{"compound": "Ba2SrAl2As4", "space_group": "C2/m", "method": "PBEsol", "volume of the conventional unit cell (Z = 2) [Å³]": 491.6, "volume per atom [Å³]": 27.31}
{"compound": "LaSnSbO6", "space_group": "P312", "method": "PBEsol", "volume of the unit cell (Z = 1) [Å³]": 128.1, "volume per atom [Å³]": 14.23}
{"compound": "LiY7Ni7TiF40", "space_group": "P1, triclinic", "method": "r2SCAN+U", "conventional cell volume [Å³]": 796.9, "number of atoms in the cell": 56}
{"compound": "EuI3O9", "space_group": "P2_1/c, monoclinic", "method": "CHGNet 0.3.0 (machine-learned potential)", "unit cell volume [Å³]": 845.8, "number of formula units Z": 4, "volume per atom [Å³]": 16.27}
{"compound": "Li3Co2Fe2O8", "space_group": "C2/m, monoclinic", "method": "PBE+U", "cell volume [Å³]": 277.2, "number of formula units Z": 2}
{"compound": "Ge2Si", "space_group": "P-3m1", "method": "PBE", "unit-cell volume [Å³]": 135.3, "number of atoms in the cell": 6}
{"compound": "Hf4Ti4BiAsSb2", "space_group": "Amm2, orthorhombic", "method": "r2SCAN", "cell volume V [Å³]": 473.6, "number of atoms in the cell": 24}
{"compound": "ReC", "space_group": "P-6m2", "method": "r2SCAN", "cell volume (2 atoms) [Å³]": 19.96}
{"compound": "matlockite (PbFCl)", "method": "vdW-DF3-opt1", "unit-cell volume [Å³]": 119.8, "number of formula units Z": 2}
{"compound": "CaMgAl4", "space_group": "F-43m, cubic", "method": "r2SCAN", "unit cell volume (24 atoms) [Å³]": 477.3, "volume per atom [Å³]": 19.89}
{"compound": "ordered In0.25Al0.75N", "space_group": "P3m1, trigonal", "method": "PET-MAD-S 1.6 (machine-learned potential)", "conventional cell volume [Å³]": 93.18, "number of atoms in the cell": 8}
{"compound": "Na3TiF6", "space_group": "P21/c", "method": "r2SCAN+U", "volume of the conventional unit cell (20 atoms) [Å³]": 252.4}
{"compound": "Na3Ba2CaP2Sb", "space_group": "Amm2, orthorhombic", "method": "r2SCAN+D4", "unit-cell volume [Å³]": 508.2, "number of formula units Z": 2, "volume per atom [Å³]": 28.23}
{"compound": "Pb3Cd2SeTe4", "space_group": "R-3m, rhombohedral", "method": "MACE-MPA-0 (machine-learned potential)", "unit cell volume (hexagonal axes, 30 atoms) [Å³]": 947.0}
{"compound": "LiCdGa4", "space_group": "P-6m2, hexagonal", "method": "r2SCAN", "unit-cell volume [Å³]": 111.6, "number of atoms in the cell": 6}
{"compound": "ZnTe", "space_group": "F-43m", "method": "SevenNet-l3i5 (machine-learned potential)", "unit cell volume [Å³]": 236.7, "number of atoms in the cell": 8, "volume per atom [Å³]": 29.59}
{"compound": "CaCd15Se16", "space_group": "Im-3m, cubic", "method": "B3LYP", "conventional cell volume [Å³]": 1565, "number of atoms in the cell": 64, "volume per atom [Å³]": 24.45}
{"compound": "Cu2Ge", "space_group": "Fm-3m, cubic", "method": "r2SCAN+D3(BJ)", "unit-cell volume (12 atoms) [Å³]": 174.7}
{"compound": "AlNbO4", "space_group": "P-4m2", "method": "PBE", "unit cell volume (6 atoms) [Å³]": 60.31, "volume per atom [Å³]": 10.05}
{"compound": "PdNi4Zn5", "space_group": "P4/mmm", "method": "r2SCAN", "unit cell volume [Å³]": 120.5, "number of atoms in the cell": 10, "volume per atom [Å³]": 12.05}
{"compound": "Ca4LaPd5", "space_group": "P4/mmm, tetragonal", "method": "r2SCAN", "volume of the unit cell [Å³]": 222.3, "number of atoms in the cell": 10}
{"compound": "CoNi2Fe", "space_group": "P4/mmm, tetragonal", "method": "PBEsol", "unit cell volume (Z = 1) [Å³]": 42.33}
{"compound": "Cu4SiCO6", "space_group": "C2, monoclinic", "method": "WC", "conventional cell volume (24 atoms) [Å³]": 332.0}
{"compound": "PdNi6", "space_group": "R-3m, rhombohedral", "method": "PBEsol", "volume of the unit cell (hexagonal axes, 21 atoms) [Å³]": 233.6}
{"compound": "LaY5Bi6", "space_group": "C2/m, monoclinic", "method": "PBEsol", "unit cell volume [Å³]": 748.1, "number of formula units Z": 2}
{"compound": "RbK2Cu3AsP", "space_group": "R3m, rhombohedral", "method": "r2SCAN", "unit-cell volume (hexagonal axes, 24 atoms) [Å³]": 585.3}
{"compound": "LiLa2O3H", "space_group": "Immm, orthorhombic", "method": "PBEsol", "volume of the conventional unit cell [Å³]": 168.8, "number of atoms in the cell": 14}
{"compound": "In2GaAl2Sb5", "space_group": "I-4m2, tetragonal", "method": "r2SCAN", "conventional cell volume [Å³]": 630.5, "number of formula units Z": 2}
{"compound": "CsLiMnAs2", "space_group": "I-4m2, tetragonal", "method": "r2SCAN", "unit cell volume (10 atoms) [Å³]": 264.3}
{"compound": "MgAg2Se4", "space_group": "I4_1/a, tetragonal", "method": "r2SCAN+SOC", "cell volume V [Å³]": 629.5, "number of formula units Z": 4}
{"compound": "Ti2MoCo2Si3", "space_group": "Cmcm, orthorhombic", "method": "SevenNet-l3i5 (machine-learned potential)", "cell volume V (32 atoms) [Å³]": 425.9, "volume per atom [Å³]": 13.31}
{"compound": "AgBiS", "space_group": "Pnma, orthorhombic", "method": "PBE", "unit cell volume [Å³]": 350.7, "number of atoms in the cell": 12}